Computed values

Ba2GdBiO6 in Fm-3m / r2SCAN meta-GGA / cell volume: 650.8 Å³ / number of formula units Z: 4 / volume per atom: 16.27 Å³
PbSc₂HfO₆ (lead scandium hafnium oxide) in P4/mmm, No. 123 / DFT (PBE) / cell volume V (Z = 1): 128.3 Å³